Simulation summary

When TaNbMoFe intermetallic (F4̄3m, no. 216) is calculated with r2SCAN, the reflectivity at 450 nm is 60 %, the reflectivity at 550 nm is 66 %, the reflectivity at 633 nm is 67 % and the reflectivity at 650 nm is 65 %. When the hafnium molybdenum nitride Hf₃MoN₃ (R3m, no. 160) (at a pressure of 3 GPa) is calculated with r2SCAN, the cell parameter a is 3.114 Å, the c-axis lattice parameter is 31.40 Å, the crystal density is 12.72 g/cm^3, the mean nearest-neighbor separation is 2.203 Å, the d_min(Hf–first shell) is 2.182 Å and the d_max from Hf to its first coordination shell is 2.273 Å. We ran PBEsol on CN₂V₆ (P3̄1m, no. 162) and found that its frequency of the lowest Γ-point optical mode (negative values denote imaginary frequencies) is 200.8 1/cm, its phonon-induced electrical resistivity parallel to the basal plane at room temperature is 33.51 uOhm cm, its ρ_c (phonon-limited, 300 K) is 25.87 uOhm cm, its λ_ep is 0.392 and its conduction-electron mean free path at room temperature is 4.481 nm. We ran r²SCAN+rVV10 on BaAg₃Al₂ intermetallic (P6/mmm, no. 191) and found that its modulus of elasticity in shear is 13 GPa and its modulus of elasticity in tension is 36 GPa. When electron carriers in ordered Cd₀.₂Zn₀.₈S (P3m1, no. 156) is calculated with HSE06 + SOC, the Seebeck coefficient at room temperature and a carrier concentration of 1e+18 cm⁻³ is -316 μV/K, the Seebeck coefficient at room temperature and a carrier concentration of 1e+19 cm⁻³ is -135 μV/K and the Seebeck coefficient at room temperature and a carrier concentration of 1e+20 cm⁻³ is -22 μV/K. When Na2S2O3 (P21/c) is calculated with r2SCAN, the bulk modulus divided by modulus of rigidity is 1.92, the P-wave velocity V_P is 4.59 km s⁻¹, the shear wave velocity is 2.54 km s⁻¹, the average sound speed v_avg is 2.83 km s⁻¹, the Debye temperature is 338 K and the minimum lattice contribution to the thermal conductivity is 0.86 W m⁻¹ K⁻¹. When the chromium molybdenum nitride CrMoN₂ (Cm, no. 8) (at the lattice parameters of CrNbN₂) is calculated with PBEsol, the magnetic moment is 0.00 Bohr magnetons per atom. We ran r²SCAN+rVV10 on BaGa₂GeS₆ (C2/c, no. 15) and found that its formation energy per atom is -1.03 eV per atom.